Crystal	Space group	experiment	Functional	Result
HgRb2Te	Fm-3m	-	r²SCAN+rVV10	crystal density 5.39 g cm⁻³; signed distance to the hull of all other phases (positive above) 6 meV/atom; cohesive energy 2.12 eV atom⁻¹
MnHPO4·H2O	Ama2	-	PBEsol	crystal density 2.89 g cm⁻³
MnScNaH7	P1	-	PBE	crystal density 2.63 g cm⁻³; cohesive energy 2.76 eV atom⁻¹
NiO2H	C2/c	NiO2H (β): density = 4.68 g/cm³	r²SCAN+U	crystal density 4.35 g cm⁻³; signed distance to the hull of all other phases (positive above) 86 meV/atom
Mn4Sr2GeP3	P4/mmm	-	r2SCAN	crystal density 4.70 g cm⁻³; cohesive energy 3.91 eV atom⁻¹; DOS at EF 0.15 per eV per atom
Li10Pb2O7	C2/m	-	r2SCAN	crystal density 4.68 g cm⁻³; signed distance to the hull of all other phases (positive above) 24 meV/atom; cohesive energy 3.98 eV atom⁻¹
Bi4Li2Na3	I4/mmm	-	PBE	crystal density 6.40 g cm⁻³; signed distance to the hull of all other phases (positive above) 10 meV/atom; cohesive energy 2.20 eV atom⁻¹; DOS at EF 0.28 per eV per atom
La5Ge3C	P63/mcm	-	PBEsol	crystal density 6.53 g cm⁻³; DOS at EF 0.98 per eV per atom